Simulation summary

Ca₅Te₄S (Immm) by r2SCAN+rVV10 → occupation n_5s per Te atom 1.8, centre of gravity of the occupied Te 5s states with respect to the top of the valence band -10.21 eV, occupation n_5p per Te atom 5.4, centre of gravity of the occupied Te 5p states with respect to the top of the valence band -1.75 eV, occupation n_3p per S atom 5.4, centre of gravity of the occupied S 3p states with respect to the top of the valence band -2.27 eV
Ru5Pt4 (I4/mmm) by r2SCAN → occupation n_4d per Ru atom 7.2, normalized first moment of the occupied Ru 4d projected density of states about EF -3.20 eV, occupation n_5d per Pt atom 8.8, normalized first moment of the occupied Pt 5d projected density of states about EF -4.12 eV
MnP₂O₆ (C2/c) by r2SCAN+U → occupation n_3d per Mn atom 5.2, centre of gravity of the occupied Mn 3d states with respect to the top of the valence band -1.73 eV, occupation n_3p per P atom 1.0, centre of gravity of the occupied P 3p states with respect to the top of the valence band -6.81 eV, occupation n_2p per O atom 4.9, centre of gravity of the occupied O 2p states with respect to the top of the valence band -4.30 eV
PdSnBi (F4̄3m) by r2SCAN+rVV10 → occupation n_4d per Pd atom 9.3, normalized first moment of the occupied Pd 4d projected density of states about EF -3.40 eV, occupation n_5s per Sn atom 1.6, normalized first moment of the occupied Sn 5s projected density of states about EF -6.95 eV, occupation n_5p per Sn atom 2.4, normalized first moment of the occupied Sn 5p projected density of states about EF -3.11 eV
C₈H₂₈Cu₂N₁₂O₆S₆ (P1̄) by r2SCAN+rVV10 → occupation n_3d per Cu atom 9.8, centre of gravity of the occupied Cu 3d states with respect to the top of the valence band -1.44 eV, occupation n_2p per C atom 1.8, centre of gravity of the occupied C 2p states with respect to the top of the valence band -7.26 eV, occupation n_2p per O atom 4.8, centre of gravity of the occupied O 2p states with respect to the top of the valence band -5.20 eV
La6TeBr8 (R-3) by r2SCAN+rVV10 → occupation n_5p per Te atom 4.2, normalized first moment of the occupied Te 5p projected density of states about EF -4.20 eV, occupation n_4p per Br atom 5.2, normalized first moment of the occupied Br 4p projected density of states about EF -5.52 eV
GaSbS₃ (Pnma) by r2SCAN+rVV10 → occupation n_3p per S atom 4.6, centre of gravity of the occupied S 3p states with respect to the top of the valence band -2.54 eV
Y₂Sc₄C₃Bi₃ (C2/c) by r2SCAN → occupation n_4d per Y atom 2.0, occupation n_3d per Sc atom 1.7, occupation n_2p per C atom 3.5, normalized first moment of the occupied C 2p projected density of states about EF -2.22 eV, occupation n_6s per Bi atom 1.7, normalized first moment of the occupied Bi 6s projected density of states about EF -11.40 eV